Simulation summary

Within mBEEF, HfZrTiMnAl3 [P3m1] (remark: doubtful) is found to have a near-Fermi-level density of states (DOS, window half-width ≈ 0.4 eV) of 0.535 states/eV per atom, a spin polarization around the Fermi energy of 20.88 %, a max. atomic spin moment m_s of 3.465 Bohr magnetons and an enthalpy of mixing ΔH_mix from the P6mm end members Hf2TiMnAl3 and Zr2TiMnAl3 of 2.713 meV per atom.
MgZn3Zr4Rh4 [I4mm] (-2.4% uniaxial strain along [001], other dimensions held) was studied in HSE12s, where its near-Fermi-level density of states (DOS, window half-width ≈ 0.4 eV) equals 0.466 states/eV per atom, its E_strain equals 5.730 meV per atom and its σ (uniaxial, tension positive) equals -4.866 GPa.
Within HSE06, an In atom occupying an Al lattice site (InAl) (site 2 of 2) in tetragonal NbPt12Al3 [P4/mmm] (1 in 6) is found to have a near-Fermi-level density of states (DOS, window half-width ≈ 0.4 eV) of 0.364 states/eV per atom.
Within OFR2, orthorhombic Hf2Zr4Pt3Rh3 [Pmmm] (1 + 1 superlattice) is found to have a near-Fermi-level density of states (DOS, window half-width ≈ 0.4 eV) of 0.515 states/eV per atom.
Within r2SCAN+D3(BJ)-ATM, bcc gold is found to have a near-Fermi-level density of states (DOS, window half-width ≈ 0.4 eV) of 0.265 states/eV per atom.
tetragonal Ta4Ru2NiAl9 [P4mm] was studied in vdW-DF-C09, where its near-Fermi-level density of states (DOS, window half-width ≈ 0.4 eV) equals 0.680 states/eV per atom.
orthorhombic PdPtB [Fdd2] was studied in TM, where its near-Fermi-level density of states (DOS, window half-width ≈ 0.4 eV) equals 0.270 states/eV per atom.
A neutral V-on-Co antisite (4-fold site) in Co4NiVS8 [R3m] (28-atom cell) was studied in BEEF-vdW, where its near-Fermi-level density of states (DOS, window half-width ≈ 0.4 eV) equals 0.413 states/eV per atom, its spin polarization around the Fermi energy equals 9.31 %, its net spin magnetisation per cell equals 3.687 Bohr magnetons and its max. atomic spin moment m_s equals 1.660 Bohr magnetons.
Sc3RuGa2Al2Zn [Amm2] was studied in PBEsol, where its near-Fermi-level density of states (DOS, window half-width ≈ 0.4 eV) equals 0.684 states/eV per atom, its polycrystalline shear modulus in the Voigt-Reuss-Hill approximation equals 52.31 GPa, its Young's modulus E in the Hill approximation equals 134.3 GPa, its highest Γ-point phonon frequency of the simulation cell equals 358.7 cm-1, its enthalpy of mixing ΔH_mix from the P-62m end members Sc3RuGa2Al3 and Sc3RuGa2Zn3 equals -0.142 meV per atom and its polycrystalline Poisson's ratio ν (Hill average) equals 0.283.
Within HSEsol, Ti23PdIr8 [I-4m2] is found to have a near-Fermi-level density of states (DOS, window half-width ≈ 0.4 eV) of 0.828 states/eV per atom.
Within LDA, hexagonal PdAg3 [P6_3/mmc] is found to have a near-Fermi-level density of states (DOS, window half-width ≈ 0.4 eV) of 0.289 states/eV per atom.
Within r2SCAN-L, a Sn atom occupying an Al lattice site (SnAl) (7-fold site) in orthorhombic SrCu2Al3 [Cmcm] (1 in 12) is found to have a near-Fermi-level density of states (DOS, window half-width ≈ 0.4 eV) of 0.226 states/eV per atom.
orthorhombic WGe5C6 [C222] (at 6 GPa) was studied in AM05, where its near-Fermi-level density of states (DOS, window half-width ≈ 0.4 eV) equals 0.326 states/eV per atom.
Within PBEsol, neutral Mn on the P site (MnP) in tetragonal BaMnPF [P4/nmm] (32-atom cell) is found to have a near-Fermi-level density of states (DOS, window half-width ≈ 0.4 eV) of 0.631 states/eV per atom and a max. atomic spin moment m_s of 1.537 Bohr magnetons.
Within LDA, Ba5V5O14 [P-3m1] is found to have a near-Fermi-level density of states (DOS, window half-width ≈ 0.4 eV) of 0.428 states/eV per atom, a spin polarization around the Fermi energy of 30.26 % and a max. atomic spin moment m_s of 1.569 Bohr magnetons.
Within mBEEF, Nb5B6 [Cmmm] (+1.5% uniaxial strain along [010]) is found to have a near-Fermi-level density of states (DOS, window half-width ≈ 0.4 eV) of 0.289 states/eV per atom.
Within HSE06, a vanadium atom occupying a Mo lattice site in orthorhombic MoP2 (molybdenum diphosphide) [Cmc2_1] (1 in 12) is found to have a near-Fermi-level density of states (DOS, window half-width ≈ 0.4 eV) of 0.155 states/eV per atom.
Zr2NbCo4Ge4 [Imm2] was studied in HSE06, where its near-Fermi-level density of states (DOS, window half-width ≈ 0.4 eV) equals 0.390 states/eV per atom and its enthalpy of mixing ΔH_mix from the Immm end members Nb3Co4Ge4 and Zr3Co4Ge4 equals -6.193 meV per atom.
rhombohedral Sb4S3 [R-3m] (-1.5% biaxial strain in the (0001) plane) was studied in HSE06+D3(BJ), where its near-Fermi-level density of states (DOS, window half-width ≈ 0.4 eV) equals 0.073 states/eV per atom.
Within LDA, FeCoTe2 [P-3m1] is found to have a near-Fermi-level density of states (DOS, window half-width ≈ 0.4 eV) of 1.077 states/eV per atom and a highest Γ-point phonon frequency of the simulation cell of 236.5 cm-1.
orthorhombic VAu2 [Cmcm] (+2.4% biaxial strain in the (010) plane) was studied in r2SCAN, where its near-Fermi-level density of states (DOS, window half-width ≈ 0.4 eV) equals 0.538 states/eV per atom.
monoclinic Sc8Cd3Ag [C2/m] (+3.38% shear strain between [010] and [100]) was studied in r2SCAN, where its near-Fermi-level density of states (DOS, window half-width ≈ 0.4 eV) equals 1.292 states/eV per atom, its E_strain equals 2.952 meV per atom and its shearing stress equals 1.241 GPa.
ZrGaSn2 [I4/mmm] was studied in OFR2, where its near-Fermi-level density of states (DOS, window half-width ≈ 0.4 eV) equals 0.637 states/eV per atom.
Within r2SCAN, tetragonal Ti4CO2N [P4/mmm] is found to have a near-Fermi-level density of states (DOS, window half-width ≈ 0.4 eV) of 0.500 states/eV per atom.
Within MS-PBEl, V6AlSn [R-3] is found to have a near-Fermi-level density of states (DOS, window half-width ≈ 0.4 eV) of 1.376 states/eV per atom.
A S atom occupying a Se lattice site (SSe) (next to 4 Ag and 2 Bi) in monoclinic Ag3BiSe4 [C2/m] (1 in 16) was studied in mBEEF, where its near-Fermi-level density of states (DOS, window half-width ≈ 0.4 eV) equals 0.386 states/eV per atom.
monoclinic TaMo3SSe7 [Pm] was studied in GFN1-xTB (tight binding) (remark: doubtful: it relaxed to a cell whose proportions differ from the given one's by over 8%), where its near-Fermi-level density of states (DOS, window half-width ≈ 0.4 eV) equals 0.370 states/eV per atom.
hexagonal Sc3As2Se [P6_3/mmc] (+1.5% uniaxial strain along [0001]) was studied in mBEEF, where its near-Fermi-level density of states (DOS, window half-width ≈ 0.4 eV) equals 0.329 states/eV per atom.
Ca4Ag4Bi3Sb [I4mm] was studied in LDA, where its near-Fermi-level density of states (DOS, window half-width ≈ 0.4 eV) equals 0.115 states/eV per atom.
Within rVV10, Sb substituting for Ta in TaSn3S7Se [P3m1] (1 in 4) is found to have a near-Fermi-level density of states (DOS, window half-width ≈ 0.4 eV) of 0.181 states/eV per atom.
Within HSE06, monoclinic CoPtSe4 [P2/c] is found to have a near-Fermi-level density of states (DOS, window half-width ≈ 0.4 eV) of 0.245 states/eV per atom.
Within HSE06, orthorhombic HfPd6Al [Amm2] is found to have a near-Fermi-level density of states (DOS, window half-width ≈ 0.4 eV) of 0.235 states/eV per atom.